First-principles data

At the DFT-r2SCAN level, the (001) surface of hafnium tungstate (HfW2O8) (C2/m, monoclinic) shows an E_surf of 0.2 J m⁻². According to r2SCAN+rVV10, V(110) on an AlF3(01−12) substrate (remark: this method failed a lab check: a work of adhesion's change between two substrates) has an ideal work of separation (W_sep) of 1.10 J m⁻², a min(W_sep, 2γ_metal) of 1.10 J m⁻² and a contact angle θ of 128 °. According to LAK, PtNi6Ge4 (P3m1, trigonal) has an average DOS within approximately ±0.4 eV of the Fermi level of 0.552 states/eV per atom. According to DFT-r2SCAN, HfGa2Al (I-4m2) has a L* value of 77, a CIELAB red-green coordinate a* of -2, a b* value of -7 and a chroma in the CIE L*a*b* colour space of 8. At the DFT-r2SCAN level, NbTaLi2O6 (R3, rhombohedral) shows an ω_max of 902 1/cm, a mean vibrational frequency of 374 1/cm, an equivalent Debye temperature for the first phonon frequency moment of 718 K, a maximum phonon gap of 162 1/cm, a zero-point vibrational energy of 69.6 meV atom⁻¹ and a heat capacity per unit mass at constant volume and 298 K of 0.490 J/g·K. According to r2SCAN+rVV10, cubic FeNi3(100) covered by tetragonal MoO2(001) has a separation work of 2.84 J m⁻², a smallest cross-interface atomic separation of 1.88 Å and a contact potential difference Φ(film) − Φ(substrate) of -0.49 eV. At the r2SCAN+rVV10 with HSE06 band edges level, the orthorhombic RuP2(010)/hexagonal ZnO(11-20) heterojunction shows a valence-band offset (film minus the substrate) of 1.55 eV and a conduction-band offset (film minus the substrate) of 0.0698 eV. At the r2SCAN + SOC level, conduction electrons in TiHf3O8 (P-1, triclinic) (remark: The electrons are so heavy that they may hop rather than move in bands, which the calculation assumes) shows a Seebeck coefficient (1e+18 cm⁻³ doping, 600 K) of -814 μV/K, a Seebeck coefficient (1e+19 cm⁻³ doping, 600 K) of -616 μV/K, a Seebeck coefficient (1e+20 cm⁻³ doping, 600 K) of -417 μV/K and a Seebeck coefficient (1e+21 cm⁻³ doping, 600 K) of -217 μV/K. At the DFT-r2SCAN level, Au2LaCa2 (P4/mbm, tetragonal) shows a N(E_F) including spin-orbit coupling of 0.78 per eV per atom. At the DFT-HSE06 level, C17H14ClN3O4 (C2/c, monoclinic) shows a calculated minimum vertical gap between the valence and conduction bands of 3.75 eV and a calculated fundamental gap including spin–orbit effects of 3.75 eV. According to DFT-r2SCAN, indium monosulfide (InS) (Fm-3m, cubic) has an enthalpy of formation of -0.5 eV atom⁻¹. In experiments on InS (Pnnm), the formation enthalpy is -33 kcal/mol (298 K). At the DFT-r2SCAN level, SnRb2P2 (Ibam, orthorhombic) shows an enthalpy of formation of -0.5 eV atom⁻¹. At the DFT-r2SCAN level, TiTl2O5 (Pnma, orthorhombic) (remark: no self-trapped carrier was found) shows a self-trapping energy of the electron polaron of 0.00 eV. At the DFT-HSE06 level, Ca2Pd6Sn (C2/m) shows a calculated bandgap energy of 0.0 eV. According to r2SCAN+U+rVV10, Cu(BF4)2 (C2/m) has a copper electric field gradient (V_zz) of -27.2 ×10²¹ V/m², an EFG asymmetry (Cu) of 0.31, a Cu quadrupolar coupling constant C_Q (absolute value) of 145 MHz, a highest NQR transition frequency for Cu of 73.6 MHz, a boron electric field gradient (V_zz) of -0.89 ×10²¹ V/m² and an EFG asymmetry (B) of 0.72. At the r2SCAN+U level, AgMnF6 (P-1) (at 300 K) shows a cubic force at classical thermal amplitudes (% of harmonic) of 18, a four-phonon scattering as a percentage of all scattering of heat-carrying phonons of 22 and a percent of lattice heat conduction due to interband phonon tunneling of 10. According to HSEsol, In23BeAg7MgAs16Se16 (P-42m, tetragonal) has a magnetic moment per atom of 0.0 μB/atom. According to DFT-r2SCAN, Ta3As (I-4, tetragonal) has an interband contribution to ε_2 at 0.5 eV of 84, an interband contribution to ε_2 at 0.75 eV of 62, an interband contribution to ε_2 at 1 eV of 46, an interband contribution to ε_2 at 1.25 eV of 36, an interband contribution to ε_2 at 1.5 eV of 31 and an interband contribution to ε_2 at 2 eV of 24. At the r2SCAN+rVV10 with HSE06 band edges level, a chlorine substitutional on oxygen (Cl_{O}) in sodium dipotassium citrate (C6H5K2NaO7) (P-1, triclinic) (2i position, fractional coordinates 0.41, 0.09, 0.2) shows a zero-phonon energy for electron capture at a centre of charge +1 of 3.26 eV and a classical barrier height E_b for radiationless electron capture at defect charge +1 of 0.11 eV. According to r2SCAN+rVV10 and r2SCAN, BeZnTe2 (Pmn21, orthorhombic) has a position of the strongest Raman peak of 127 1/cm, a percent area of the most intense Raman band of 37, an absolute Raman scattering efficiency of the strongest line of 500 ×10⁻⁹ per cm per sr, a Raman scattering efficiency integrated over the whole spectrum of 1400 ×10⁻⁹ per cm per sr and a Tr(ε_∞)/3 of 7.38. According to Boltzmann equation in r2SCAN, BiLaO3 (R3c, rhombohedral) has a ratio of coherence conductivity κ_c to total lattice thermal conductivity κ_L at 300 K (BTE with the r2SCAN functional) of 14.64 %, a κ_L,max/κ_L,min at 300 K (r2SCAN, BTE) of 1.16, a lowest directional κ_L at 300 K (r2SCAN) of 2.33 W m-1 K-1, a mean ratio of phonon line width to phonon frequency at 300 K (DFT-BTE, r2SCAN) of 4.28 % and a r2SCAN BTE lattice thermal conductivity at 300 K, averaged over x, y and z of 2.58 W m-1 K-1. According to DFT-r2SCAN, Ir4LaSi2 (P42/mnm, tetragonal) has an interband contribution to ε_2 at 0.5 eV of 20, an interband contribution to ε_2 at 0.75 eV of 18, an interband contribution to ε_2 at 1 eV of 22, an interband contribution to ε_2 at 1.25 eV of 22, an interband contribution to ε_2 at 1.5 eV of 22 and an interband contribution to ε_2 at 2 eV of 23. At the r2SCAN + SOC level, BaSb2O4 (C2/m, monoclinic) shows an E_g (r2SCAN+SOC) of 3.34 eV. According to DFT-r2SCAN, the (0001) surface of O3-NaTiS2 (R-3m) (ending in half a plane of Na over S) has a work function Φ of 1.8 eV.